First-principles data

Q: What does r²SCAN give for Zr4PN2S [P-6m2, No. 187]?
A: The permittivity at 633 nm (ε1) is -2.3 and the permittivity at 633 nm (ε2) is 19.

Task: estimate the r²SCAN+rVV10 result for ULiCsSe3 [Cmcm, No. 63].
Answer: distance to the next valence band of its spin 0.00 eV